vdW-DF2 gives Zr3TaAl2C2 (space group P-3m1, #164) a unit cell volume of 278.2 Å³, a number of formula units Z of 2 and a volume per atom of 17.39 Å³.
DFT (r2SCAN) gives TiWCoCu (space group Pmmm, #47) a unit cell volume of 52.63 Å³ and a number of atoms in the cell of 4.
Stillinger-Weber (force field) predicts that CdHgZn6Te8 (space group Cm) has a unit cell volume of 949.1 Å³ and a number of formula units Z of 2.
DFT-PBE gives L12 NbIr3 a unit cell volume of 60.29 Å³ and a number of formula units Z of 1.
DFT-PBEsol gives InGaAlSb3 (space group Imm2, #44) a unit cell volume (Z = 2) of 368.3 Å³ and a volume per atom of 30.69 Å³.
rev-vdW-DF2 predicts that LuSCl (space group Pmmn, #59) has a unit cell volume of 152.0 Å³, a number of atoms in the cell of 6 and a volume per atom of 25.33 Å³.
r2SCAN+D4 predicts that (As4S6)(S8)3 (space group P1, #1) has a unit cell volume of 942.5 Å³, a number of atoms in the cell of 34 and a volume per atom of 27.72 Å³.
DFT (LDA) gives ordered Hf0.75Ti0.25O2 (space group I-42m, #121) a unit cell volume (24 atoms) of 249.4 Å³.